Computed values

cristobalite-type boron orthophosphate, window: 770 1250; r²SCAN; wavenumber of the most intense Raman band in the 770–1250 cm⁻¹ region: 1129 cm^-1; Raman scattering efficiency of the strongest peak in the 770–1250 cm⁻¹ range: 19.9 10⁻⁹ per cm and steradian; total Raman dS/dΩ (non-LO modes, 770–1250 cm⁻¹): 27.0 10⁻⁹ per cm and steradian; area of the dominant Raman band in the 770–1250 cm⁻¹ window normalised to the whole-spectrum area: 19 %; maximum zone-center phonon frequency without the nonanalytic correction: 1129 cm^-1